r2SCAN meta-GGA run on Rh3SnTe5 (No. 10) finished: N(E_F) = 0.37 per eV per atom
r²SCAN with hybrid band edges run on amorphous Sc0.7Al0.3O1.29N0.14 on GaN (remark: a learned potential made the glass) finished: valence band offset of GaN with respect to Sc0.7Al0.3O1.29N0.14 = 0.401 eV
r2SCAN meta-GGA run on Ti6CrCo5 (No. 65) (remark: metallic, and in good metals electrons carry most of the heat) finished: Pugh's ratio B/G = 1.87, longitudinal acoustic velocity = 6.47 km/s, transverse sound velocity = 3.61 km/s, mean sound velocity v_m = 4.02 km/s, Debye temperature θ_D = 506 K, minimum lattice thermal conductivity κ_min = 1.4 W/m-K
r2SCAN meta-GGA run on SrLa4Pd4 (No. 87) finished: free-carrier plasma frequency = 2.88 eV, root mean square (RMS) electron velocity on the Fermi surface = 3.97 ×10⁵ m/s, ρλ = 24.9 ×10⁻¹⁶ Ω m², minimum plasma frequency = 2.43 eV, max. plasma freq. = 3.61 eV, ρ × λ (best axis) = 15.8 ×10⁻¹⁶ Ω m²
HSE06 hybrid DFT run on Sr3Be2O5 (No. 14) finished: computed bandgap energy = 5.45 eV
r²SCAN+U+rVV10 shifted to the HSE06 gap run on CsVSbI6 (No. 149) finished: n(E ⊥ c) at 589 nm = 2.39, refractive index for 589 nm light polarised parallel to the c-axis = 2.25
r2SCAN meta-GGA run on ThIr3B2 (No. 191) (remark: the magnetic order is undecided) finished: magnetization M = 0.00 μB per atom
SCAN run on Fe3O4 (I41/amd), Si substituting for Fe (4-fold site), 1 in 12 finished: density of electronic states g(E) within roughly 0.4 eV on either side of the Fermi level = 0.443 states/eV per atom, spin polarisation of the electronic states near the Fermi level = -99.90 %, total magnetization of the cell = 50 μB, maximum local spin moment = 4.037 μB
r2SCAN meta-GGA run on NiAu3As8 (No. 148) finished: CIE L* = 81, a* coordinate in CIELAB color space = 0.00, b* (CIELAB color) = -1, chroma (C*_ab) = 1
r2SCAN meta-GGA run on RhCu2Al3 (No. 123), Pb-for-Al substitution (Pb_Al) (next to 6 Al, 4 Cu and 4 Rh), 1-in-12 replacement finished: substitution energy = 3.05 eV
r²SCAN + SOC run on α-gold monoselenide (No. 12), holes (remark: The undoped crystal's own electrons and holes change the coefficient by 10 μV/K or more up to 10²¹ per cm³ at 300 K, up to 10²¹ at 600 K and up to 10²¹ at 900 K, and the second set's often at heavier doping and lower temperature too. Those values, of which some even have their sign reversed, hang on the overlap, and on giving electrons and holes the same relaxation time. r2SCAN can close a real gap. HSE06 gives these bands no gap) finished: maximum S²σ/τ at 900 K = 0.61 ×10¹⁰ W/(m K² s)
r²SCAN+rVV10 with HSE06 band edges run on Pnma PtSi(101) on F-43m SiGe(110) (remark: this method failed a lab check: a barrier's change between two metals on one substrate) finished: electron Schottky barrier = 0.870 eV, hole Schottky barrier = 0.139 eV
r²SCAN+rVV10 run on AgInSeS (I212121), (011) surface finished: γ_surf = 0.50 J/m²
r²SCAN+U run on Sr10Fe10O29 (No. 47) finished: partial DOS of Sr 4d states at E_F per eV and Sr atom = 0.002, partial DOS of Fe 3d states at E_F per eV and Fe atom = 0.13, partial DOS of O 2p states at E_F per eV and O atom = 0.12
r2SCAN meta-GGA run on K2FeIO6 (No. 225) finished: ΔE_hull = 60 meV per atom, cohesive energy E_c = 3.66 eV/atom, density ρ = 4.92 g/cm3, spin-orbit-corrected formation energy per atom = -1.188 eV/atom
r2SCAN meta-GGA run on Fe7Ge (No. 139) finished: ρλ product along the least favorable axis = 15.7 ×10⁻¹⁶ Ω m², spin polarization of the current = 68 %
optB88-vdW run on PAsTe3 (No. 11) (remark: doubtful: it includes the strain energy of another functional's geometry) finished: formation energy = 0.13 eV/atom
r2SCAN meta-GGA run on Ti2CBi (No. 166) finished: average volume per atom = 16.1 Å^3/atom
r2SCAN meta-GGA run on ScMgAg2 (Fm-3m) finished: λ at the reflectance dip = 400 nm, R at the reflectance dip = 34 %
r2SCAN meta-GGA run on Ti2VPd (No. 123) (remark: With all its spins parallel, the crystal lies 17 meV per spin above this order in r2SCAN, which is far more than in the model. So its spins don't follow the model, and none of these values can be relied on) finished: average on-site plus induced spin moment μ_s per V = 1.04 μB
r2SCAN meta-GGA run on Li11Mg2Ga5Al6O24 (C2/m) finished: formation energy = -2.63 eV/atom
r²SCAN with HSE06 band edges run on La2TiO5 (Pnma), interstitial H finished: (−/+) CTL above the VBM = 3.32 eV, (−/+) CTL below the CBM = 1.81 eV
r²SCAN+DMFT at 600 K with a fixed double counting run on antiperovskite Mn3HgN (No. 221), double counting: fixed, bands: r2scan, kelvin: 600 finished: relative change in resistivity for a tenfold reduction in the assumed scattering rate = 0.00 %, paramagnetic PF (DMFT, 600 K) = 0.0 μW/(cm K²), paramagnetic DMFT electronic thermal conductivity at 600 K = 6.3 W/m-K
r2SCAN meta-GGA run on Zr4InSnN2 (No. 187) finished: N(E_F) = 0.43 per eV per atom
r²SCAN+rVV10 run on AsSe5 (No. 8) finished: free-carrier plasma frequency = 2.88 eV, root mean square (RMS) electron velocity on the Fermi surface = 5.79 ×10⁵ m/s, ρλ = 36.1 ×10⁻¹⁶ Ω m², minimum plasma frequency = 1.20 eV, max. plasma freq. = 4.07 eV, ρ × λ (best axis) = 18.1 ×10⁻¹⁶ Ω m²
r²SCAN with HSE06 band edges run on NaBa3TaO6 (No. 167), F-for-O substitution (F_O) (remark: further charges may be stable) finished: number of unpaired electrons in the +1 charge state = 0.00, number of unpaired electrons in the 0 charge state = 1
r²SCAN+rVV10 run on C7H4Ag3O5P (No. 14) finished: electron band mass = 1.20 m0
r²SCAN with HSE06 band edges run on Li2Mg2(SO4)3 (No. 60), Al-for-Mg substitution (Al_Mg) finished: (−/+) CTL above the VBM = 5.02 eV, (−/+) CTL below the CBM = 2.75 eV
r²SCAN+rVV10 run on Ba3InAs3 (No. 62) finished: electron band mass = 0.42 m0
r2SCAN meta-GGA run on BaCu2F8 (No. 97) finished: rate of change of the band gap with pressure = -8.9 meV/GPa, computed band gap volume deformation potential = 0.22 eV, computed change in the smallest direct energy gap per unit volumetric strain = 0.04 eV, bulk modulus of elasticity = 25.1 GPa
r²SCAN+rVV10 run on BaCdOTe (No. 186) finished: ΔE_hull = 0.0 meV per atom, cohesive energy E_c = 3.98 eV/atom, density ρ = 5.87 g/cm3, spin-orbit-corrected formation energy per atom = -1.752 eV/atom
HSE06 hybrid DFT run on AgCuHgSiS4 (No. 82), (112) facet, outermost layer a half layer of S, subsurface 2 S, from the bulk band edges finished: surface electron affinity = 4.72 eV